According to HSE06, tetragonal AgAs2BaCu in P4/nmm has a unit cell volume of 215.3 Å³ and a number of atoms in the cell of 10.

According to PBEsol, tetragonal HfO6SrTi2 in P4/mmm has a unit cell volume (10 atoms) of 113.3 Å³.

According to r2SCAN, rhombohedral Br6MoRb in R-3m has a unit cell volume (hexagonal axes, Z = 3) of 799.6 Å³.

At the SCAN level, orthorhombic Al5MoTi2 in Pmmm shows a unit cell volume (Z = 1) of 123.6 Å³.